With HSE06, we obtain for Mg in place of Ge or Si at the interface of Si0.5Ge0.5 on Si(111) (1.95×10¹⁴ per cm²) (remark: the alloy is an ordered stand-in) a segregation energy from bulk Si of -0.52 eV, an interfacial segregation energy relative to bulk Si₀.₅Ge₀.₅ of 0.05 eV and a ΔE for impurity transfer (bulk Si → bulk Si₀.₅Ge₀.₅) of -0.57 eV.
Calculations on Ge in place of Si at the interface of SiO2 on 4H-SiC(0001) (1.74×10¹⁴ per cm²) with r2SCAN (remark: an idealized interface; this method failed its lab check) yield an E_seg (bulk 4H-SiC → interface) of -0.12 eV and an electron potential energy step due to the dopant, SiO₂ side minus SiC side of -0.02 eV.
With r2SCAN, we obtain for bismuth replacing silicon at the interface between NiSi(101) and Si(111) (0.97×10¹⁴ per cm²) (remark: an idealized interface; this method failed its lab check) a segregation energy from bulk Si of -0.99 eV, an interfacial segregation energy relative to bulk NiSi of -1.90 eV and an n-SBH shift relative to the undoped interface of 0.00 eV.
With r2SCAN, we obtain for Ge→B substitution at the NiGe(001)/Ge(001) junction interface (1.03×10¹⁴ per cm²) (remark: another sort of site lies lower; the contact is strongly strained; an idealized interface; this method failed its lab check) a segregation energy from bulk Ge of -0.42 eV, an interfacial segregation energy relative to bulk NiGe of -0.82 eV and a ΔE for impurity transfer (bulk Ge → bulk NiGe) of 0.40 eV.
With HSE06, we obtain for tin replacing silicon at the interface between NiSi(212) and Si(001) (1.69×10¹⁴ per cm²) (remark: the contact is strongly strained; an idealized interface; the same calculation in r2SCAN failed its lab check) a segregation energy from bulk Si of -0.53 eV, an interfacial segregation energy relative to bulk NiSi of -0.87 eV and a ΔE for impurity transfer (bulk Si → bulk NiSi) of 0.34 eV.
Calculations on Sn in place of Al or Ga at the interface of AlAs on GaAs(001) (1.56×10¹⁴ per cm²) with HSE06 yield an interfacial segregation energy relative to bulk GaAs of -0.05 eV, an interfacial segregation energy relative to bulk AlAs of 0.03 eV and an E(dopant in AlAs) − E(dopant in GaAs) of -0.08 eV.